Calculated properties

According to DFT-r2SCAN, Zr2CAs (R3m, #160) has a cell volume (hexagonal axes) of 198.2 Å³, a number of atoms in the cell of 12 and a volume per atom of 16.52 Å³.
At the r2SCAN+rVV10 level, scandium vanadium oxide (Sc2VO5) (Cmc21, #36) shows a cell volume of 391.0 Å³, a number of formula units Z of 4 and a volume per atom of 12.22 Å³.
At the DFT-PBEsol level, AgAuNiSb (P3m1) shows a cell volume (4 atoms) of 69.86 Å³.
According to DFT-PBE, MgZrCu2Sn2 (I-42d) has a cell volume of 486.2 Å³ and a number of formula units Z of 4.
According to DFT-r2SCAN, HgSn3SbAs (P21/m) has a cell volume (Z = 2) of 323.3 Å³.
At the DFT-PBEsol level, Bi3InSe6 (P21/m) shows a cell volume (20 atoms) of 597.8 Å³.
According to DFT-PBEsol, Zn2InPN4 (Pmn21) has a cell volume of 182.9 Å³, a number of atoms in the cell of 16 and a volume per atom of 11.43 Å³.
According to DFT-r2SCAN, calcium zirconium oxide (Ca2ZrO4) (Pbam, #55) has a cell volume (14 atoms) of 185.2 Å³.
According to DFT-r2SCAN, barium iridium oxide (Ba4Ir3O10) (P21/c, #14) has a cell volume (34 atoms) of 510.0 Å³.
According to SevenNet-0 (machine-learned potential), NiAuSn8 (C222) has a cell volume of 495.1 Å³ and a number of atoms in the cell of 20.
According to r2SCAN+U, iron chromium oxide (Fe3CrO6) (R-3, #148) has a cell volume (hexagonal axes, Z = 6) of 602.4 Å³ and a volume per atom of 10.04 Å³.
At the DFT-PBEsol level, Cu3GaTe4 (I-42m) shows a cell volume of 406.3 Å³, a number of formula units Z of 2 and a volume per atom of 25.40 Å³.
According to DFT-PBE, potassium iron arsenide (KFeAs) (P4/nmm, #129) has a cell volume of 167.9 Å³, a number of atoms in the cell of 6 and a volume per atom of 27.99 Å³.
At the DFT-r2SCAN level, ThNiP2 (P4/nmm) shows a cell volume (Z = 2) of 141.8 Å³.
According to vdW-DF3-opt1, zirconium cobalt silicide (Zr2CoSi3) (P63/mmc, #194) has a cell volume of 172.9 Å³ and a number of formula units Z of 2.
At the DFT (LDA) level, In4Sn4Bi3Sb (P-43m) shows a cell volume (Z = 1) of 378.8 Å³.
At the SCAN level, BaCaMg4As4 (Cmmm) shows a cell volume of 488.7 Å³ and a number of atoms in the cell of 20.
According to MACE-MPA-0 (machine-learned potential), Al6N5As (P31m) has a cell volume of 146.8 Å³ and a number of formula units Z of 1.
At the PET-OMat-S (machine-learned potential) level, magnesium gallium germanide (Mg2GaGe) (C2, #5) shows a cell volume (Z = 2) of 162.1 Å³.
At the DFT-r2SCAN level, cadmium zinc sulfide (CdZn6S7) (R3m, #160) shows a cell volume (hexagonal axes) of 853.9 Å³, a number of formula units Z of 3 and a volume per atom of 20.33 Å³.
According to WC, potassium tantalum niobium oxide (K2TaNbO6) (Fm-3m, #225) has a cell volume of 506.5 Å³, a number of formula units Z of 4 and a volume per atom of 12.66 Å³.
According to DFT-r2SCAN, Ti2TaGeC2 (P63/mmc, #194) has a cell volume (Z = 2) of 151.0 Å³.
At the PET-OMat-S (machine-learned potential) level, Ta2ReRu intermetallic (Fm-3m, #225) shows a cell volume of 259.6 Å³, a number of formula units Z of 4 and a volume per atom of 16.23 Å³.
At the rVV10 level, TePCl (P3m1, #156) shows a cell volume (3 atoms) of 76.13 Å³.